## BiRbSiS$_4$ (P2$_1$/c), (001) face
r2SCAN results
E$_{surf}$: 0.17 J/m2

## V$_6$Ta$_7$ (R$\bar{3}$m)
r2SCAN results
elastic stiffness C11: 275 GPa
elastic stiffness C12: 179 GPa
elastic stiffness C13: 169 GPa
elastic stiffness C33: 284 GPa
elastic stiffness C44: 51.9 GPa
elastic stiffness C14: -2.6 GPa

## copper (001) on a magnesium oxide (110) substrate
r²SCAN+rVV10 with HSE06 band edges results
n-type barrier height: 3.08 eV

## α-tantalum hemicarbide (P$\bar{3}$m1)
PET-OMATPES (a learned potential that was trained on r²SCAN), at its own relaxed structure and not DFT's results
formation energy: -0.69 eV per atom
observed: formation enthalpy -208.4 kJ/mol (298.15 K)

## In$_2$BP$_3$ (Imm2)
PBEsol results
min. optical phonon freq. at Γ (imag. as negative): 59.67 cm⁻¹

## Al$_3$Zn$_5$ (Cmmm), (110) face, ZnAl termination above ZnAl and ZnAl
r2SCAN results
WF: 4.15 eV

## AgZr$_5$ (P4/mmm)
r2SCAN results
density of electronic states at ε$_F$: 1.06 per eV per atom

## La$_2$SrTeO$_7$ (P2$_1$/c)
r2SCAN results
E above hull: 0.0 meV atom⁻¹
E$_{coh}$ per atom: 5.75 eV per atom
density: 6.34 g/cm3
formation energy with SOC: -2.849 eV per atom

## In$_2$CaTe$_4$ (I422)
r²SCAN+rVV10 results
average Bader volume per Ca atom: 16.6 Å³
average Bader volume per In atom: 21.2 Å³
average Bader volume per Te atom: 43.5 Å³

## Ba5Ta4O15 (P-3m1)
PBE0 results
formation energy: -3.15 eV per atom

## cubic BaF2 (Fm-3m), +1.6% biaxial strain in the (110) plane, other dimensions held
r2SCAN results
min. optical phonon freq. at Γ (imag. as negative): 167.6 cm⁻¹

## Cu2C3S3 (P-1)
r²SCAN+SOC results
remark: The undoped crystal's own electrons and holes change the coefficient by 10 μV/K or more up to 10²¹ per cm³ at 300 K, up to 10²¹ at 600 K and up to 10²¹ at 900 K, and the second set's often at heavier doping and lower temperature too. Those values, of which some even have their sign reversed, hang on the overlap, and on giving electrons and holes the same relaxation time. r2SCAN can close a real gap. HSE06 gives these bands no gap
intrinsic Seebeck coefficient at 300 K with DOS scattering: -20 μV/K
intrinsic Seebeck coefficient at 600 K with DOS scattering: -39 μV/K
intrinsic Seebeck coefficient at 900 K with DOS scattering: -49 μV/K

## ZnIr$_3$Ca$_2$ (R$\bar{3}$m)
r2SCAN results
V/N: 17.8 Å^3/atom

## Bi$_2$Cs$_8$Te (Immm)
r²SCAN+rVV10 results
Bi-site V$_{zz}$: -12.4 ×10²¹ V/m²
quadrupole asymmetry parameter for bismuth: 0.13
unsigned quadrupole coupling constant (QCC) of Bi: 127 MHz
highest pure quadrupole resonance frequency of bismuth: 21.1 MHz
Te-site V$_{zz}$: 8.82 ×10²¹ V/m²
quadrupole asymmetry parameter for tellurium: 0.03

## Ce$_2$KCl$_6$ (C2/c)
r²SCAN+U results
K-site V$_{zz}$: -1.70 ×10²¹ V/m²
quadrupole asymmetry parameter for potassium: 0.51
unsigned quadrupole coupling constant (QCC) of K: 2.47 MHz
highest pure quadrupole resonance frequency of potassium: 1.29 MHz

## Si$_2$H$_7$NS (Cc), +1.5% biaxial strain parallel to (001)
SCAN results
calculated E$_g$: 3.33 eV

## NpBiRb$_2$Se$_4$ (P2/m)
r²SCAN+rVV10 results
largest sphere-integrated spin magnetisation: 3.74 μ_B

## Rb2AgAlSb2 (Ibam)
r²SCAN+rVV10 results
formation energy: -0.44 eV per atom

## Y$_3$Ga$_5$O$_{12}$ garnet, gallium on the yttrium site
r²SCAN with HSE06 band edges results
remark: further charges may be stable
(+/0) thermodynamic transition level above the valence band edge: 1.17 eV
(+/0) thermodynamic transition level below the conduction band edge: 4.18 eV
(0/2−) thermodynamic transition level above the valence band edge: 4.71 eV
(0/2−) thermodynamic transition level below the conduction band edge: 0.64 eV

## WVB$_2$ (Amm2)
r2SCAN results
bulk modulus K: 327 GPa

## FeMnSi$_2$ (P2$_1$)
r2SCAN results
bulk modulus K: 192 GPa

## SnVS$_3$Te (P3m1), neutral vanadium monovacancy, 24-atom host supercell
HSE06+D3(BJ) results
electronic DOS in a window of about ±0.4 eV centered on the Fermi energy: 0.111 states/eV per atom
spin polarisation in the vicinity of the Fermi level: 9.69 %
cell spin magnetic moment: 3.001 μ_B
largest local spin magnetic moment μ$_{spin}$: 1.245 μ_B

## Ti$_3$N (P6$_3$22), (11$\bar{2}$2) face
r2SCAN results
WF: 3.27 eV

## ZnIn2Se4 (P-42m)
PBEsol results
effective mass of electrons: 0.11 m_e

## K3PaPu2Te6 (C2/m)
r²SCAN+rVV10 results
density of states at the Fermi level with spin-orbit coupling: 0.73 per eV per atom

## ScAuGe (P63mc)
r²SCAN+SOC results
remark: The undoped crystal's own electrons and holes change the coefficient by 10 μV/K or more up to 10²⁰ per cm³ at 300 K, up to 10²⁰ at 600 K and up to 10²⁰ at 900 K, and the second set's often at heavier doping and lower temperature too. Those values, of which some even have their sign reversed, hang on the overlap, and on giving electrons and holes the same relaxation time. r2SCAN can close a real gap. HSE06 gives these bands no gap
intrinsic Seebeck coefficient at 300 K with DOS scattering: 68 μV/K
intrinsic Seebeck coefficient at 600 K with DOS scattering: 40 μV/K
intrinsic Seebeck coefficient at 900 K with DOS scattering: 26 μV/K

## Pt$_3$PdCo$_4$ (Cm), sheared by +0.75% between the [100] and [010] axes
PBEsol results
mean nearest-neighbor separation: 2.466 Å
minimum distance from Pt to its nearest neighbors: 2.574 Å
d$_{max}$ from Pt to its first coordination shell: 2.878 Å

## Ga$_2$Cd$_2$Ag$_2$Te$_3$Se$_3$ (C2)
r2SCAN results
bulk modulus K: 48 GPa

## ZrSc$_2$NaO$_2$N$_2$ (P6$_3$/mmc)
r²SCAN+rVV10 results
max. atomic moment: 0.26 μ_B
magnetization: 0.00 T
E(lowest non-FM order) − E(FM): -44 meV per magnetic atom

## RuSbS (P21/c), interstitial H, in the growth that favours it most
r²SCAN with HSE06 band edges results
charge-state +1 formation energy (E$_F$ at the VB maximum): 0.74 eV
charge-state 0 formation energy (E$_F$ at the VB maximum): 1.97 eV
charge-state -1 formation energy (E$_F$ at the VB maximum): 3.27 eV

## pyrite-type tin dioxide, sheared by +2.25% between the [110] and [001] axes
r2SCAN results
strain-induced change in total energy: 2.135 meV atom⁻¹
tangential stress: 2.746 GPa

## PdSr (Pnma)
r2SCAN results
formation energy: -0.60 eV per atom